Computed values

NbTaSn2S4 (P-6m2, #187), (10-11) face, outermost layer a half-occupied layer of S, subsurface S and Nb and, on the other side, outermost layer a half-occupied layer of S, subsurface Sn, S, S and Ta / r2SCAN meta-GGA / average surface energy 0.91 J/m2 / directionally averaged mean tensile surface stress f 0.2 N/m
Mg3HfRh4 (P4/mmm), (001) surface, ending in 2 Mg over 2 Rh and, on the other side, ending in 2 Rh over MgHf / r2SCAN meta-GGA / average surface energy 1.84 J/m2 / directionally averaged mean tensile surface stress f 0.8 N/m
In5RhDy (P4/mmm, #123), (100) face, outermost layer DyRhIn2, subsurface 3 In and, on the other side, outermost layer 3 In, subsurface DyRhIn2 / r2SCAN meta-GGA / average surface energy 0.96 J/m2 / directionally averaged mean tensile surface stress f 1.8 N/m
Co3ScB2 (P6/mmm, #191), (11-20) face, outermost layer 2 Co, subsurface ScCoB2 and, on the other side, outermost layer ScCoB2, subsurface 2 Co / r2SCAN meta-GGA / average surface energy 2.86 J/m2 / directionally averaged mean tensile surface stress f -1.2 N/m
CuK2P4O12 (Cc, #9), (10-1) face, outermost layer O, subsurface O (out of PO2), K, PO (out of KPO2), PO (out of PO2) and O and, on the other side, outermost layer O (out of PO2), subsurface KO (out of KPO2), PO, PO (out of PO2) and O / r2SCAN meta-GGA / average surface energy 0.43 J/m2 / directionally averaged mean tensile surface stress f 0.0 N/m
Y15LaO24 (C2, #5), (011) face, outermost layer 2 O, subsurface 4 O and, on the other side, outermost layer 3 O, subsurface 6 O / r2SCAN meta-GGA / average surface energy 1.03 J/m2 / offset of occupied surface levels above the VB edge 0.51 eV / empty surface state depth below EC 0.53 eV / directionally averaged mean tensile surface stress f 0.8 N/m
In5IrSr (P4/mmm, #123), (100) face, outermost layer 3 In, subsurface SrIrIn2 and, on the other side, outermost layer SrIrIn2, subsurface 3 In / r2SCAN meta-GGA / average surface energy 0.82 J/m2 / directionally averaged mean tensile surface stress f 1.0 N/m
SRO (SrRuO3) (C2221, #20), (010) face, outermost layer Sr2O2, subsurface 2 O and, on the other side, outermost layer 2 O, subsurface Sr / r2SCAN meta-GGA / average surface energy 1.15 J/m2 / directionally averaged mean tensile surface stress f -0.1 N/m
Mn3Co (I4/mmm), (101) surface, ending in Mn over Co, Mn and Co and, on the other side, ending in Mn over Mn, Mn, Mn and Co / r2SCAN meta-GGA / average surface energy 2.16 J/m2 / directionally averaged mean tensile surface stress f 1.5 N/m
InNi2Zr2Sb (I-42d, #122), (101) face, outermost layer Ni, subsurface ZrSb and, on the other side, outermost layer ZrSb, subsurface Ni / r2SCAN meta-GGA / average surface energy 1.95 J/m2 / offset of occupied surface levels above the VB edge 0.30 eV / directionally averaged mean tensile surface stress f 0.8 N/m
Ga7Te10 (R32, #155), (01-12) face, outermost layer 2 Te, subsurface 2 Ga and, on the other side, outermost layer 2 Ga, subsurface Te / r2SCAN+rVV10 / average surface energy 0.56 J/m2 / directionally averaged mean tensile surface stress f -0.1 N/m
NiZr5Sb3 (P63/mcm, #193), (0001) face, outermost layer Zr (out of Zr2Ni), subsurface Zr3Sb3 and, on the other side, outermost layer ZrNi (out of Zr2Ni), subsurface Zr3Sb3 / r2SCAN meta-GGA / average surface energy 1.43 J/m2 / directionally averaged mean tensile surface stress f 1.8 N/m
RhCr3 (Pm-3n, #223), (100) face, outermost layer Cr, subsurface Cr2Rh and, on the other side, outermost layer Cr2Rh, subsurface Cr / r2SCAN meta-GGA / average surface energy 2.21 J/m2 / directionally averaged mean tensile surface stress f -0.3 N/m
RhZnSr3O6 (R-3c, #167), (01-12) face, outermost layer O, subsurface Sr and, on the other side, outermost layer O, subsurface SrZn / r2SCAN meta-GGA / average surface energy 1.05 J/m2 / directionally averaged mean tensile surface stress f 0.4 N/m
RuV3Zr2 (P63/mmc, #194), (0001) face, outermost layer Zr, subsurface Ru and, on the other side, outermost layer 3 V, subsurface Zr / r2SCAN meta-GGA / average surface energy 2.50 J/m2 / directionally averaged mean tensile surface stress f 1.0 N/m
cesium hydrosulfide (CsSH) (I4/m, #87), (110) face, outermost layer H, subsurface Cs2S2 / r2SCAN+rVV10 / average surface energy 0.25 J/m2 / offset of occupied surface levels above the VB edge 0.25 eV / directionally averaged mean tensile surface stress f 0.2 N/m